Crystal  Space group  Functional  S_vib(50 K) [J/(mol K)]  S_vib(100 K) [J/(mol K)]  S_vib(200 K) [J/(mol K)]  S_vib(298 K) [J/(mol K)]  S_vib(600 K) [J/(mol K)]  S_vib(1000 K) [J/(mol K)]
cubic lithium barium hydride (LiBaH₃)  Pm-3m, #221  r²SCAN  8.5  23.0  48.5  72.5  134.5  191.5